Simulation summary

crystal	space group	case	functional	remark	result	lab value
amorphous Sn38In32Si30 oxide	-	-	r²SCAN+rVV10	a learned potential made the glass; this method failed its lab check; its conductivities tend to be low	thermal conductivity at 100 K from Allen-Feldman theory 0.377 W/m·K; thermal conductivity at 150 K from Allen-Feldman theory 0.488 W/m·K; thermal conductivity at 200 K from Allen-Feldman theory 0.560 W/m·K; thermal conductivity at 250 K from Allen-Feldman theory 0.611 W/m·K; thermal conductivity at 400 K from Allen-Feldman theory 0.692 W/m·K; thermal conductivity at 500 K from Allen-Feldman theory 0.718 W/m·K	-
Ni7AlSn2As2	I4/mmm, #139	-	r2SCAN meta-GGA	-	E_f -0.3 eV atom⁻¹	-
SrSn8	I4/mmm, #139	-	r2SCAN meta-GGA	-	imaginary part of the dielectric constant due to interband transitions at 3 eV 12; imaginary part of the dielectric constant due to interband transitions at 5 eV 2.6	-
Cs2AuAs	Cmcm, #63	external pressure of 6 GPa	MACE-MPA-0 (machine-learned potential)	-	mean atomic volume 31 Å³/atom	-
RhAuZn2	P4/mmm, #123	-	PBEsol + SOC	-	high-energy cut-off of the phonon spectrum 28 meV	-
SrPd2Sb	R-3m	-	BEEF-vdW	-	mean atomic volume 25 Å³/atom	-
La2RuAgIn	P21/m	-	r2SCAN meta-GGA	-	EFG Vzz (Ru) -16.1 ×10²¹ V/m²; electric field gradient asymmetry η at the ruthenium nucleus 0.15; absolute value of eQV_zz/h at the ruthenium nucleus 179 MHz; highest ν_NQR(Ru) 53.5 MHz; EFG Vzz (Ag) 7.90 ×10²¹ V/m²; electric field gradient asymmetry η at the silver nucleus 0.82	-
La6CoAu2N	P21/c	-	r2SCAN meta-GGA	-	E_f -0.6 eV atom⁻¹	-
ZrTeO5	C2/c, #15	-	r2SCAN meta-GGA	-	EFG Vzz (Zr) -13.6 ×10²¹ V/m²; electric field gradient asymmetry η at the zirconium nucleus 0.16; absolute value of eQV_zz/h at the zirconium nucleus 58.0 MHz; highest ν_NQR(Zr) 17.3 MHz; EFG Vzz (Te) 20.9 ×10²¹ V/m²; electric field gradient asymmetry η at the tellurium nucleus 0.53	-
SnP7	P2_1/c, #14	-	r²SCAN shifted to the HSE06 gap	-	n(589 nm) at 20° from the a axis 4.00; RI at 589 nm (along b) 4.38; index of refraction at 589 nm for light polarized 53° from the c-axis 4.36	-
LaTiIr2Al	I-4m2, #119	-	r2SCAN meta-GGA	-	DOS at EF 0.71 per eV per atom	-
MgAgAsO4	Cmcm, #63	-	DFT (PBEsol)	-	lowest ω_opt(Γ) (< 0 if imaginary) 51.17 cm-1; mean electronic dielectric constant ε∞ 4.080; mean long-wavelength refractive index 2.020	-
2H-tungsten disulfide	-	Nb incorporated on the W sublattice (Nb_W), under the most favorable growth conditions for the defect	r²SCAN+rVV10 with HSE06 band edges	-	ΔHf (EF = E_VBM + Eg/2) -0.47 eV	-
Li4CoSn2S7	C2, #5	-	mBEEF	doubtful	hole effective mass (harmonic mean over directions) 4.181 mₑ	-
crystalline Nb3Ca/Al2O3 stack, with 7 interfacial O atoms per nm²	-	-	r²SCAN with HSE06 band edges	a learned potential made the glass; doubtful	p-type barrier height 5.158 eV	-
Na2Li2SrP2	R-3m	-	DFT (PBEsol)	-	mean atomic volume 20 Å³/atom	-
MgCu6Ge2	P4/mmm, #123	-	r2SCAN meta-GGA	-	ωp 6.56 eV; RMS Fermi velocity 8.78 ×10⁵ m/s; ρ0 × λ 10.5 ×10⁻¹⁶ Ω m²; minimum unscreened plasma frequency 6.04 eV; maximum Drude plasma frequency 6.81 eV; best-axis ρλ 9.81 ×10⁻¹⁶ Ω m²	-
Zr3Ti3GeSi2	P-62m	-	r2SCAN meta-GGA	-	imaginary part of the dielectric constant due to interband transitions at 3 eV 16; imaginary part of the dielectric constant due to interband transitions at 5 eV 8.9	-
Ca8Rh3Au2	Cmmm, #65	-	r2SCAN meta-GGA	-	G-modulus 17.9 GPa; modulus of elasticity in tension 47.2 GPa; ν 0.32; density 4.95 g/cm^3; bulk modulus 44.0 GPa; elastic anisotropy index Aᵁ 1.1	-
Cs4RuO4	C2/m	at 300 K	r²SCAN+rVV10	-	100 × F_cubic/F_harmonic at classical thermal displacements 25; 100 × τ_4ph⁻¹/τ_total⁻¹ for heat-carrying modes 19; 100 × κC/(κP + κC) 17	-
C9H9N	P2_1/c, #14	-	r²SCAN+rVV10	-	mean atomic volume 9 Å³/atom	-
Mn2PtPdNi4	Pmm2, #25	-	WC	-	magnetic moment per atom 1.2 Bohr magnetons per atom	-
InMo3Te3	P6_3/m, #176	-	r²SCAN+rVV10	-	electric field gradient asymmetry η at the indium nucleus 0.00; EFG Vzz (Mo) -7.08 ×10²¹ V/m²; electric field gradient asymmetry η at the molybdenum nucleus 0.39; absolute value of eQV_zz/h at the molybdenum nucleus 3.77 MHz; highest ν_NQR(Mo) 1.10 MHz; EFG Vzz (Te) 14.0 ×10²¹ V/m²	-
hexagonal neodymium hydroxide	-	-	r2SCAN meta-GGA	-	E_f -2.1 eV atom⁻¹	formation enthalpy = -1413 kJ/mol (hexagonal, 298 K)
W2ReC3	P6_3/mmc, #194	-	r2SCAN meta-GGA	-	mean atomic volume 10 Å³/atom	-
ScZr3Zn8	R3m, #160	-	r2SCAN meta-GGA	-	EFG Vzz (Sc) 0.00 ×10²¹ V/m²	-
Ti2CrAl5	P4/mmm, #123	-	DFT (PBEsol)	-	density 3.98 g/cm^3; ΔE vs. competing phases 24 meV/atom; density of states at the Fermi level 0.31 per eV per atom	-
Mn3Pd5	Cmmm, #65	-	r2SCAN meta-GGA	-	DOS at EF 0.29 per eV per atom	-
MnSc2TeO8	Cmmm, #65	600 K	r²SCAN+U	-	median MFP of heat-carrying phonons 21 nm; median heat-carrier speed 3.9 km/s; median lifetime of heat-carrying phonons 5.2 ps	-
SrCa2NP	P4/mmm	-	r2SCAN meta-GGA	-	mean atomic volume 23 Å³/atom	-
Rh2AgGa2	P4/mbm, #127	-	r2SCAN meta-GGA	-	N_4d(EF) of Rh in states/(eV·Rh atom) 0.43; N_4d(EF) of Ag in states/(eV·Ag atom) 0.063; N_4s(EF) of Ga in states/(eV·Ga atom) 0.028; N_4p(EF) of Ga in states/(eV·Ga atom) 0.29	-
Fe6NiIr	Cmmm	-	r2SCAN meta-GGA	-	saturation magnetization 2.26 T; spin polarization at EF -47 %	-